Compound & Space group & Method & Result \\
\hline
orthorhombic As3SY4 & Cmmm, orthorhombic & DFT-r2SCAN & cell volume V 381.2 Å³; number of atoms in the cell 16 \\
monoclinic CoFe3Te4 & P2/m, monoclinic & DFT-r2SCAN & cell volume V 165.8 Å³; number of formula units Z 1 \\
tetragonal SbSc4Te3 & I4/mmm, tetragonal & DFT-r2SCAN & cell volume V 408.2 Å³; number of atoms in the cell 16 \\
tetragonal GeNi3Si2 & P4mm, tetragonal & MS2 & cell volume V (Z = 1) 74.72 Å³ \\